| Crystal | Space group | Method | Result |
|---|---|---|---|
| C3H9ClSn | P21/m | rVV10 | unit cell volume 319.8 Å³; number of atoms in the cell 28; volume per atom 11.42 Å³ |
| barium lanthanum zinc oxide BaLa2ZnO5 | I4/mcm | hybrid DFT (HSE06) | unit cell volume (Z = 4) 550.4 Å³ |
| scandium aluminate | R32 | MACE-MPA-0+D3(BJ) (machine-learned potential) | unit cell volume (hexagonal axes, Z = 6) 303.7 Å³; volume per atom 10.12 Å³ |
| CuAgGa4As2Te4 | C222 | DFT (PBEsol) | unit cell volume (Z = 2) 632.8 Å³ |
| Hg4SeS3 | P-43m | revPBE | unit cell volume 230.9 Å³; number of formula units Z 1 |
| Sc5CoBi2 | Pbam | DFT (r2SCAN) | unit cell volume (16 atoms) 366.9 Å³ |
| orthorhombic sodium tetrafluoroborate | - | vdW-DF3-opt2 | unit cell volume 282.7 Å³; number of atoms in the cell 24 |
| Lu-Cu-Ga compound Lu2CuGa8 | P4/mmm | PW91 | unit cell volume 201.2 Å³; number of atoms in the cell 11 |
| GaAlB2As3P | Pm | hybrid DFT (HSE06) | unit cell volume 140.4 Å³; number of atoms in the cell 8; volume per atom 17.55 Å³ |
| In3Al2NP4 | Imm2 | DFT (r2SCAN) | unit cell volume 418.6 Å³; number of formula units Z 2; volume per atom 20.93 Å³ |
| GaC | P63/mmc | rev-vdW-DF2 | unit cell volume (Z = 2) 51.36 Å³; volume per atom 12.84 Å³ |
| alpha-cesium lead bromide | - | DFT (r2SCAN) | unit cell volume (Z = 1) 209.2 Å³ |
| cesium indium bismuth iodide Cs2InBiI6 | R3 | hybrid DFT (HSE06) | unit cell volume (hexagonal axes, 30 atoms) 1507 Å³; volume per atom 50.22 Å³ |
| MnPd6Au2 | C2/m | DFT (r2SCAN) | unit cell volume 279.2 Å³; number of formula units Z 2 |
| BaMnIrO6 | P312 | r2SCAN+U | unit cell volume (Z = 1) 130.1 Å³ |
| platinum | - | GFN1-xTB (tight binding) | unit cell volume 69.19 Å³; number of atoms in the cell 4 |
| rubidium silver titanium selenide Rb2Ag2TiSe4 | C222 | DFT (PBEsol) | unit cell volume (18 atoms) 500.2 Å³ |
| molybdenum nickel arsenide Mo2NiAs | P21/m | DFT (PBEsol) | unit cell volume (8 atoms) 110.5 Å³; volume per atom 13.82 Å³ |
| zirconium disilicide | Cmmm | DFT (PBEsol) | unit cell volume (12 atoms) 198.3 Å³ |
| Ga3Al3P2Bi4 | P3m1 | DFT (LDA) | unit cell volume 321.3 Å³; number of formula units Z 1 |
| tin germanide SnGe | P63mc | GFN1-xTB (tight binding) | unit cell volume 113.1 Å³; number of formula units Z 2; volume per atom 28.27 Å³ |
| hafnium zirconium titanium nitride Hf3ZrTi2N6 | P-6m2 | rVV10 | unit cell volume (12 atoms) 136.4 Å³; volume per atom 11.36 Å³ |
| Na4Br3Cl | Pm-3m | BLYP | unit cell volume 223.2 Å³; number of formula units Z 1 |
| Co-Ir compound Co19Ir5 | P-3m1 | DFT (r2SCAN) | unit cell volume (24 atoms) 284.9 Å³ |